| Crystal | Symmetry | Case | Method | Result |
|---|---|---|---|---|
| Cu5Sn | F-43m | Cd substituting for Sn, 1 in 4 | PBEsol | ΔE_sub 0.26 eV |
| SnLiK | I4/mmm | - | r2SCAN | Sn 5s PDOS at EF (states/eV/Sn atom) 0.015; Sn 5p PDOS at EF (states/eV/Sn atom) 0.57 |